{"formula": "CoFeNb2", "sg": "No. 129", "xc": "DFT-r2SCAN", "remark": "the magnetic order is undecided", "magnetization M [μB per atom]": 0.63}
{"formula": "černýite (CCdTS)", "case": "at 6 GPa", "xc": "DFT-HSE06", "ΔV/V_0 [%]": -7.248}
{"formula": "β-silicon nitride", "sg": "No. 176", "case": "B–C defect pair (BSi–CN)", "xc": "DFT-HSE06", "binding energy E_b (E_F at the VBM, > 0 is attractive) [eV]": 1.36, "binding energy E_b (E_F at midgap, > 0 is attractive) [eV]": -0.52, "binding energy E_b (E_F at the CBM, > 0 is attractive) [eV]": -0.76, "binding energy E_b (neutral defects, > 0 is attractive) [eV]": 1.18}
{"formula": "Cs2CaInSb2", "sg": "Ibam", "xc": "r2SCAN+rVV10", "reflection dip wavelength λ_dip [nm]": 520, "minimum reflectance of the dip [%]": 29}
{"formula": "C18H26MgN8O10S2", "sg": "P-1", "xc": "r2SCAN+rVV10", "hole eff. mass (25° from [101]) [m₀]": 34}
{"formula": "LaIr2Al3", "sg": "P6/mmm", "xc": "DFT-r2SCAN", "worst-axis ρ_0λ [×10⁻¹⁶ Ω m²]": 31.7}
{"formula": "Pt15Pd4Ir", "sg": "No. 123", "xc": "DFT-r2SCAN", "calculated energy gap [eV]": 0.00}
{"formula": "Mg3P2 (magnesium phosphide)", "sg": "No. 137", "xc": "DFT-r2SCAN", "energy above the ground-state hull [meV atom⁻¹]": 24, "E_coh [eV/atom]": 3.18, "density ρ [g cm⁻³]": 2.06, "experiment": "Mg3P2 (anti-Mn2O3 type, Ia-3): density = 2.06 g/cm³ (298 K)"}
{"formula": "CoLu2BaO5", "sg": "No. 62", "xc": "DFT-HSE06", "calculated minimum direct energy gap [eV]": 3.92}
{"formula": "VZnNaCl6", "sg": "No. 163", "xc": "r2SCAN+U", "hole effective mass in the ab plane [m₀]": 8.3}
{"formula": "C12H16ClN5O2S", "sg": "No. 2", "xc": "r2SCAN+rVV10 shifted to the HSE06 gap", "real part of the refractive index at 589 nm with the electric field 32° off the b axis": 1.57, "index of refraction at 37° to the a-axis for a wavelength of 589 nm": 1.86, "n(589 nm) at 16° from c": 2.11}
{"formula": "Ti2C", "sg": "Fd-3m", "xc": "optB88-vdW", "magnetization M [μB per atom]": 0.00}
{"formula": "ScAlO3", "sg": "P21/m", "case": "at 300 K", "xc": "DFT-r2SCAN", "phonon frequency below which 50% of the heat is carried [cm-1]": 97, "phonon frequency below which 90% of the heat is carried [cm-1]": 253}
{"formula": "Cu3Ag3P2S8", "sg": "No. 1", "case": "at 300 K", "xc": "DFT-r2SCAN", "size of cubic forces relative to harmonic forces in per cent for classical thermal motion": 22, "percent 4-phonon contribution to τ⁻¹ of heat-carrying phonons": 23, "percentage of lattice thermal conductivity from wave-like tunnelling": 29}
{"formula": "Ni9Pt2Ge", "sg": "No. 139", "case": "I4/mmm order with 56% unlike pairs", "xc": "DFT-PBEsol", "magnetization M [μB per atom]": 0.32}
{"formula": "a-Nb0.9Zr0.1O2.45 deposited on GaSb", "xc": "dielectric-dependent PBE0", "remark": "a learned potential made the glass; this method failed its lab check", "calculated band-gap energy of the gate insulator [eV]": 5.379}
{"formula": "RhBa8N2", "sg": "No. 12", "xc": "r2SCAN+rVV10", "DOS at E_F [per eV per atom]": 0.46}
{"formula": "ZnNi2SrF8", "sg": "No. 65", "case": "(100)-oriented surface, 10.2 Å film", "xc": "HSEsol", "magnetization M [μB per atom]": 0.33}
{"formula": "Ga2SrH2", "sg": "No. 164", "xc": "DFT-r2SCAN", "formation energy from the elements [eV/atom]": -0.52}
{"formula": "TcO3F (pertechnetyl fluoride)", "sg": "No. 14", "case": "at 300 K", "xc": "r2SCAN+rVV10", "κ_L,a [W m⁻¹ K⁻¹]": 1.1, "c-axis lattice thermal conductivity [W m⁻¹ K⁻¹]": 2.0}
{"formula": "TiRbBr3", "sg": "No. 2", "xc": "r2SCAN+U+rVV10", "magnetization M [μB per atom]": 0.00}
{"formula": "Nb2Si2O12S", "sg": "No. 9", "xc": "DFT-r2SCAN", "frequency of the strongest IR mode [cm-1]": 886, "infrared intensity I_IR of the strongest IR-active phonon [km/mol]": 3147, "sum of IR intensities [km/mol]": 25390, "highest longitudinal-optic (LO) polar mode frequency [cm-1]": 1268}
{"formula": "MoNbSe4", "sg": "No. 59", "xc": "GFN1-xTB (tight binding)", "electronic density of states near the Fermi level (within about 0.4 eV) [states/eV per atom]": 0.602}
{"formula": "AgInS2 (AIS)", "sg": "No. 40", "xc": "optPBE-vdW", "remark": "doubtful: it includes the strain energy of another functional's geometry", "ΔE relative to the Pmn21 configuration [meV atom⁻¹]": -23.18}